Computed values

At the r²SCAN level, Ca2Cu7In12 intermetallic in P-3, #147 shows a bare plasma frequency ωpl of 4.43 eV, a vF,rms of 6.84 ×10⁵ m/s, a ρ0 × λ of 18.4 ×10⁻¹⁶ Ω m², a plasma frequency along the direction where it is lowest of 3.98 eV, a ħω_p (max) of 5.22 eV and a ρλ product along the best axis of 13.8 ×10⁻¹⁶ Ω m². At the r²SCAN+rVV10 level, CaGa6Se10 in C2 shows a minimum Ga–Se interatomic distance of 2.34 Å and a minimum Ca–Se interatomic distance of 2.96 Å. According to r²SCAN, NbCo4Ru intermetallic in F-43m, #216 has a magnetisation μ0M of 1.18 T and a spin polarisation at the Fermi level of -17 %. According to r²SCAN, thenardite-type cadmium orthosilicate (spin polarization neglected) has an E_f of -2.1 eV/atom.